According to r2SCAN (on a learned potential's structures, which DFT didn't relax again where its forces were small, with any size correction from that potential's own relaxations), ordered BaZr0.125Ti0.875O3 in I4mm, no. 107 has a copper interstitial migration energy along the most favorable pathway of 0.68 eV.